Computed values

[r2SCAN with HSE06 band edges] YSeF [P21/m], F vacancy, site 2e at 0.91 0.25 0.69: (1+/0) level relative to the valence band maximum = 2.98 eV, (1+/0) level's depth below the conduction band minimum = 0.07 eV
[r2SCAN with HSE06 band edges] β-RbSmMo2O8, Mo-on-Sm antisite defect (MoSm) (remark: 4f levels left out): (2+/1+) level relative to the valence band maximum = 2.06 eV, (2+/1+) level's depth below the conduction band minimum = 3.05 eV, (1+/0) level relative to the valence band maximum = 2.98 eV, (1+/0) level's depth below the conduction band minimum = 2.13 eV
[r2SCAN+rVV10 with HSE06 band edges] Ag2GaAlTe4 [I-4], Si on Ga's site (remark: further charges may be stable): (1+/1-) level relative to the valence band maximum = 1.22 eV, (1+/1-) level's depth below the conduction band minimum = 0.42 eV
[r2SCAN+rVV10 with HSE06 band edges] barium disulfide [C2/c], Cl replacing S (ClS): (1+/0) level relative to the valence band maximum = 1.43 eV, (1+/0) level's depth below the conduction band minimum = 1.28 eV, (0/1-) level relative to the valence band maximum = 1.46 eV, (0/1-) level's depth below the conduction band minimum = 1.25 eV
[HSE06] cubic indium phosphide [F-43m], Zn–Cd complex (ZnIn–CdIn) (remark: Cd_In–Zn_In(-1) may not be converged): (1-/2-) level relative to the valence band maximum = 0.32 eV, (1-/2-) level's depth below the conduction band minimum = 1.03 eV
[HSE06] bixbyite indium(III) oxide [Ia-3], F–Zn complex (F(i)–Zn(In)) (remark: Zn_In–F_i(+1) can rearrange into a lower defect; Zn_In–F_i(0) can rearrange into a lower defect; the host may rearrange around Zn_In–F_i(0); Zn_In–F_i can rearrange into a lower defect): (1+/0) level relative to the valence band maximum = 0.35 eV, (1+/0) level's depth below the conduction band minimum = 2.25 eV
[HSE06] 2H-copper scandium oxide, F replacing O (FO): (1+/1-) level relative to the valence band maximum = 2.73 eV, (1+/1-) level's depth below the conduction band minimum = 0.94 eV
[HSE06] CuGa2AsS2 [I-4m2], Mg replacing Ga (MgGa): (0/1-) level relative to the valence band maximum = 0.07 eV, (0/1-) level's depth below the conduction band minimum = 1.09 eV